Compound; Space group; Functional; Result
U2Co3Be; P63/mmc, hexagonal; PBEsol; "cell volume V 153.7 Å³; number of formula units Z 2"
KPd2TlAl; I4/mmm, tetragonal; r2SCAN+rVV10; cell volume V (Z = 4) 448.6 Å³
Rb2CePaS4; P2/m, monoclinic; r2SCAN+rVV10; "cell volume V 229.3 Å³; number of atoms in the cell 8"
thiogallate-type CdAl2S4; -; r²SCAN; cell volume V (Z = 2) 318.4 Å³
Ir3Pd5; P4/mmm, tetragonal; SevenNet-l3i5 (machine-learned potential); "cell volume V 120.6 Å³; number of atoms in the cell 8; volume per atom 15.07 Å³"
LiZnP; F-43m, cubic; r2SCAN+rVV10; "cell volume V (Z = 4) 184.0 Å³; volume per atom 15.33 Å³"
Zr6IrBi2; P-62m, hexagonal; r²SCAN; "cell volume V (9 atoms) 203.7 Å³; volume per atom 22.63 Å³"
ZrAgF6; Fm-3m, cubic; PET-MAD-S 1.6 (machine-learned potential); "cell volume V (Z = 4) 596.6 Å³; volume per atom 18.64 Å³"